First-principles data

Crystal, Space group, Functional, Result
inverse spinel NiFe2O4, "Imma, orthorhombic", BEEF-vdW, cell volume (28 atoms) 296.8 Å³
CsCu3S2, "C2/m, monoclinic", r2SCAN, cell volume 471.4 Å³; number of atoms in the cell 24; volume per atom 19.64 Å³
AcPaPt2Ge2, P-3m1, r2SCAN, cell volume (6 atoms) 133.4 Å³
CoPd2, "Immm, orthorhombic", r2SCAN, cell volume (Z = 2) 83.34 Å³